First-principles data

## Ba2V2O7 (space group P-1)
r2SCAN meta-GGA results
mean on site force constant (Ba): 100 N/m
mean on site force constant (V): 723 N/m
mean on site force constant (O): 226 N/m